Computed values

ThBaTe₄ (space group C2/m); r2SCAN+rVV10; calculated band gap with SOC 0.00 eV
Sr3MgAu3 (space group C2/m); r2SCAN meta-GGA; calculated band gap with SOC 0.00 eV
Ir₃Nd (space group R3̄m); r2SCAN meta-GGA (remark: 4f levels left out); calculated band gap with SOC 0.00 eV
W3MoTe2Se2S4 (space group P3m1); r2SCAN+rVV10; calculated band gap with SOC 0.00 eV
Cs2RbSnSb2 (space group Ibam); HSE06 hybrid DFT; calculated band gap with SOC 0.00 eV
AuHf₂C (space group Cmcm); r2SCAN meta-GGA; calculated band gap with SOC 0.00 eV
AgCaSb (space group P6̄2m); r2SCAN meta-GGA; calculated band gap with SOC 0.09 eV
Al₇Au₂Mg₃ (space group R3̄m); r2SCAN meta-GGA; calculated band gap with SOC 0.00 eV
Ga₂CuPt (space group P1̄); r2SCAN meta-GGA; calculated band gap with SOC 0.00 eV
MnAg2Au8 (space group C2/m); r2SCAN meta-GGA; calculated band gap with SOC 0.00 eV
TaI₂Br₅ (space group I4mm); r2SCAN+rVV10; calculated band gap with SOC 0.00 eV
Cu₂CdSnTeS₃ (space group I4̄2m), random alloy; HSE06 hybrid DFT; calculated band gap with SOC 0.86 eV; calculated band gap bowing parameter 0.54 eV; SOC-corrected bandgap bowing parameter 0.34 eV